Simulation summary

| Compound | Symmetry | Theory | Result |
|---|---|---|---|
| ordered Ge0.9Si0.1 | R3m | DFT-LDA | unit-cell volume (hexagonal axes, 30 atoms) 658.2 Å³ |
| PbAs2CSe5 | P3m1 | rev-vdW-DF2 | unit-cell volume (9 atoms) 197.5 Å³ |